DFT results

r2SCAN gives tetragonal Mg2Sc2Ti in I4/mmm a unit cell volume of 220.7 Å³ and a number of atoms in the cell of 10.
LDA gives tetragonal ScGaN2 in P4/mmm a unit cell volume of 40.88 Å³, a number of formula units Z of 1 and a volume per atom of 10.22 Å³.
MACE-MPA-0 (machine-learned potential) predicts that monoclinic CaScCuSe3 in P21/m has a unit cell volume (Z = 2) of 269.1 Å³.
LDA predicts that tetragonal Sc2Al3 in P4/m has a unit cell volume of 176.3 Å³, a number of formula units Z of 2 and a volume per atom of 17.63 Å³.
PBEsol gives cubic MgHfRuRh in F-43m a unit cell volume (Z = 4) of 249.1 Å³.
MACE-MPA-0 (machine-learned potential) gives monoclinic Cu4In2SnSb in Pm a unit cell volume (Z = 1) of 149.3 Å³.
vdW-DF2 predicts that D023 HfAl3 in I4/mmm has a unit cell volume of 283.8 Å³ and a number of formula units Z of 4.
r2SCAN predicts that tetragonal LaAg2HgSi in I4mm has a unit cell volume (Z = 2) of 219.6 Å³.